DFT results

At the MACE-MPA-0+D3(BJ) (machine-learned potential) level, Cu3NbO4 (#121) shows a volume of the conventional unit cell (Z = 2) of 200.1 Å³. According to r2SCAN meta-GGA, AsBa3I3 (#221) has a volume of the conventional unit cell (Z = 1) of 328.1 Å³. At the revPBE level, BaO6Sn3Sr2 (#5) shows a volume of the conventional unit cell of 470.0 Å³ and a number of formula units Z of 2. According to PET-OMat-S+D3(BJ) (machine-learned potential), CdS4Zn3 (#38) has a volume of the conventional unit cell of 350.3 Å³ and a number of atoms in the cell of 16.